Computed values

Q: What does MACE-MPA-0 (machine-learned potential) give for delafossite AgGaO₂ [No. 166]?
A: The unit cell volume (hexagonal axes, Z = 3) is 150.7 Å³.

Task: estimate the r²SCAN+rVV10 result for monoclinic cesium yttrium uranium sulfide Cs₂Y₂US₆ [No. 12].
Answer: unit cell volume 686.4 Å³, number of atoms in the cell 22 and volume per atom 31.20 Å³

Q: What does r²SCAN give for rhombohedral Na-Zn-Al compound Na₂Zn₁₂Al₅ [No. 166]?
A: The unit cell volume (hexagonal axes) is 925.1 Å³ and the number of formula units Z is 3.

Q: What does GGA-PBEsol give for cubic Nb-Al-Ga compound Nb₆AlGa [No. 200]?
A: The unit cell volume is 135.2 Å³ and the number of formula units Z is 1.

Q: What does r²SCAN give for Mg2Cd2Zn2Te5Se [Pm]?
A: The unit cell volume is 375.1 Å³ and the number of formula units Z is 1.

Q: What does HSE give for tetragonal lithium copper sulfide LiCu₃S₂ [No. 115]?
A: The unit cell volume is 86.76 Å³ and the number of formula units Z is 1.

Task: estimate the r²SCAN result for rhombohedral Ta-Cu compound Ta₇Cu₆ [No. 166].
Answer: unit cell volume (hexagonal axes, 39 atoms) 582.9 Å³ and volume per atom 14.95 Å³

Task: estimate the SevenNet-0 (machine-learned potential) result for InGaO3 [R-3c].
Answer: unit cell volume (hexagonal axes, Z = 6) 338.4 Å³ and volume per atom 11.28 Å³

Task: estimate the MS-PBEl result for monoclinic radium strontium calcium bromide Ra₂SrCaBr₈ [No. 12].
Answer: unit cell volume 911.7 Å³ and number of formula units Z 2

Task: estimate the r²SCAN result for PuRuGaH2 [Cmcm].
Answer: unit cell volume 249.2 Å³, number of atoms in the cell 20 and volume per atom 12.46 Å³

Q: What does HSEsol give for monoclinic Cl1 Cu8 Ge4 Mg4 Te15 [No. 8]?
A: The unit cell volume is 1771 Å³ and the number of formula units Z is 2.

Q: What does r²SCAN give for hexagonal Ca-Mg-Sn compound CaMgSn [No. 186]?
A: The unit cell volume (Z = 2) is 160.5 Å³ and the volume per atom is 26.75 Å³.

Task: estimate the PET-OMat-S (machine-learned potential) result for SnGe5S6 [P2/m].
Answer: unit cell volume 251.4 Å³, number of atoms in the cell 12 and volume per atom 20.95 Å³

Q: What does PBE+D3(BJ) give for As3P [R-3m]?
A: The unit cell volume (hexagonal axes, Z = 6) is 476.7 Å³.

Q: What does r²SCAN give for cubic Fe-Rh compound FeRh₃ [No. 221]?
A: The unit cell volume (Z = 1) is 53.96 Å³.

Task: estimate the r²SCAN+U result for monoclinic copper nickel platinum oxide CuNi₂PtO₅ [No. 12].
Answer: unit cell volume 377.6 Å³ and number of atoms in the cell 36

Task: estimate the GGA-PBE result for orthorhombic gadolinium scandium sulfide GdScS₃ [No. 62].
Answer: unit cell volume (20 atoms) 433.8 Å³

Q: What does r²SCAN give for rock-salt CdTe [Fm-3m]?
A: The unit cell volume is 225.6 Å³ and the number of atoms in the cell is 8.

Task: estimate the r²SCAN+rVV10 result for monoclinic F32 Ge7 Hf3 Tc1 Ti1 [No. 8].
Answer: unit cell volume 1309 Å³ and number of formula units Z 2

Q: What does HSE give for VCd7Si8As4P12 [P1]?
A: The unit cell volume is 694.4 Å³, the number of atoms in the cell is 32 and the volume per atom is 21.70 Å³.

Task: estimate the OFR2 result for cubic Ru-Ir compound RuIr₃ [No. 221].
Answer: unit cell volume (Z = 1) 55.80 Å³

Task: estimate the DFT-LDA result for trigonal vanadium selenide VSe₂ [No. 164].
Answer: unit cell volume 54.46 Å³ and number of atoms in the cell 3

Q: What does r²SCAN give for EuRuCdH6 [F-43m]?
A: The unit cell volume is 361.8 Å³ and the number of atoms in the cell is 36.

Task: estimate the r²SCAN+rVV10 result for MgSnO2(OH)2 [C2/m].
Answer: unit cell volume 158.4 Å³ and number of formula units Z 2